LaCuSnS₃ [P2₁/m]
functional: r2SCAN
remark: doubtful: it relaxed to a cell whose proportions differ from the given one's by over 8%
unit cell volume: 297.3 Å³
number of atoms in the cell: 12
volume per atom: 24.78 Å³

Mg₂CdZn₂Se₅ [Imm2]
functional: r2SCAN+D3(BJ)-ATM
unit-cell volume: 499.5 Å³
number of formula units Z: 2

monoclinic NiP₂
functional: optB88-vdW
cell volume (Z = 4): 180.6 Å³
volume per atom: 15.05 Å³

As2SeTe2 [R-3m]
functional: r2SCAN+rVV10
cell volume (hexagonal axes, 15 atoms): 399.5 Å³

Ag2CdSiS3Te [Pm]
functional: PET-OMat-S (machine-learned potential)
conventional cell volume: 401.2 Å³
number of atoms in the cell: 16

Ge₂H₈N₂ [P2₁/c]
functional: rVV10
unit cell volume (Z = 2): 257.9 Å³

In2CS [P3m1]
functional: LDA
volume of the conventional unit cell: 80.13 Å³
number of atoms in the cell: 4
volume per atom: 20.03 Å³

BaTiS₃ [Pm3̄m]
functional: MACE-MPA-0 (machine-learned potential)
unit-cell volume: 112.1 Å³
number of formula units Z: 1
volume per atom: 22.42 Å³

TlCl₃ [Fdd2]
functional: r2SCAN
unit cell volume: 967.7 Å³
number of atoms in the cell: 32

Tl2HgSiTe4 [P4/nbm]
functional: r2SCAN+rVV10
unit cell volume: 504.6 Å³
number of atoms in the cell: 16
volume per atom: 31.54 Å³

La₂₇WPt₁₇ [P1]
functional: r2SCAN
cell volume V (Z = 1): 1258 Å³

TiMoSi2C4 [P3m1]
functional: PET-OMat-S (machine-learned potential)
cell volume V (8 atoms): 94.59 Å³

Ni₃Si₄ [R3̄m]
functional: r2SCAN
cell volume (hexagonal axes, 21 atoms): 268.0 Å³
volume per atom: 12.76 Å³

Ti4V7ReO28 [R3]
functional: r2SCAN
volume of the unit cell (hexagonal axes, 120 atoms): 1914 Å³
volume per atom: 15.95 Å³

PdAu2In [P4/mmm]
functional: MS0
unit-cell volume: 67.63 Å³
number of formula units Z: 1

Sr2CuTeO6 [I4/m]
functional: r2SCAN
volume of the unit cell: 251.2 Å³
number of formula units Z: 2

Ir₂WTe₆ [C2/c]
functional: r2SCAN+rVV10
conventional cell volume (Z = 8): 1910 Å³
volume per atom: 26.53 Å³

Mg₄IrPtIn₂ [P6̄m2]
functional: rev-vdW-DF2
cell volume V (Z = 1): 156.1 Å³
volume per atom: 19.51 Å³

ZrTiN₂ [Cm]
functional: PBEsol
unit-cell volume: 339.0 Å³
number of formula units Z: 8
volume per atom: 10.59 Å³

Cr2Pd4AgAu [I4/mmm]
functional: HISS
unit cell volume (16 atoms): 253.8 Å³
volume per atom: 15.86 Å³

scrutinyite-type SnO₂
functional: r2SCAN+rVV10
unit cell volume (Z = 4): 141.2 Å³

ZrTiFeNiSb2 [P21/m]
functional: r2SCAN+rVV10
conventional cell volume: 208.9 Å³
number of atoms in the cell: 12

Nb₂CoSb [P2₁/m]
functional: HSE06
remark: doubtful
conventional cell volume (8 atoms): 141.3 Å³
volume per atom: 17.66 Å³

Li3TmZn5 [P-3m1]
functional: r2SCAN
cell volume V (18 atoms): 285.3 Å³
volume per atom: 15.85 Å³